First-principles data

At the r2SCAN level, hexagonal AuSrSb [P-6m2, #187] (-1.6% uniaxial strain along [11-20]) shows a density of states within about 0.2 eV of the Fermi level of 0.159 states/eV per atom, an energy relative to the unstrained cell of 2.462 meV/atom and a uniaxial stress, positive in tension of -1.655 GPa.

According to rVV10, trigonal Sb<sub>4</sub>SeS [P-3m1, #164] (on the lattice of Bi4SeS) has a density of states within about 0.4 eV of the Fermi level of 0.577 states/eV per atom.

According to r2SCAN+U, triclinic V<sub>4</sub>MgO<sub>10</sub> [P-1, #2] (remark: the magnetic order is undecided) has a largest atomic moment of 0.74 μB, a magnetisation of 0.13 T and a lead of parallel spins over the best other order of 0.0 meV per magnetic atom.

According to r2SCAN shifted to the HSE06 gap, rhombohedral RuAlSr<sub>2</sub>O<sub>6</sub> [R-3m, #166] has a theoretical onset above band gap of 0.23 eV, an onset of direct absorption at 10 per μm of 3.06 eV, a direct absorption at 589 nm of 0.00 per μm and an efficiency of an ideal solar cell 0.5 μm thick by direct absorption of 7.7 %.

At the r2SCAN level, orthorhombic GaTh [Pnma, #62] shows an interband ε2 (3 eV) of 14 and an interband ε2 (5 eV) of 7.8.

At the HSE06 level, tetragonal MgCuAgSiSe<sub>4</sub> [I-4, #82] shows a theoretical smallest direct gap of 1.876 eV and a median energy of the optical transitions of 6.423 eV.

At the r2SCAN+rVV10 level, orthorhombic SnZrSe<sub>4</sub> [Imm2, #44] shows an energy above hull of 58 meV/atom, a cohesive energy of 4.32 eV/atom, a density of 5.49 g/cm³ and a formation energy with spin-orbit coupling of -0.945 eV/atom.

At the r2SCAN level, trigonal BeNi<sub>2</sub>Si<sub>2</sub> [P-3m1, #164] shows a states at the Fermi level per eV per atom of its element (Ni 3d) of 0.25 and a states at the Fermi level per eV per atom of its element (Si 3p) of 0.17.

At the r2SCAN+rVV10 level, rhombohedral ZrPu<sub>3</sub>Rb<sub>4</sub>S<sub>8</sub> [R-3m, #166] shows a magnetisation of 0.43 T and a spin polarisation at Fermi level of 100 %.

At the r2SCAN level, AgAuTlBiCl6 [R3] (remark: doubtful) shows a hole mass (harmonic mean over directions) of 3.882 m_e.

According to r2SCAN with HSE06 band edges, a Ba antisite on the Sc site in monoclinic Ba<sub>2</sub>Sc<sub>2</sub>B<sub>4</sub>O<sub>11</sub> [C2/c, #15] (site 4a at 0 0 0) (remark: further charges may be stable) has a transition level above valence band (0/-1) of 1.20 eV and a transition level below conduction band (0/-1) of 4.11 eV.

At the r2SCAN+rVV10 level, monoclinic iridium triiodide [C2/m, #12] shows a nearest neighbours (Ir–I) of 2.67 Å.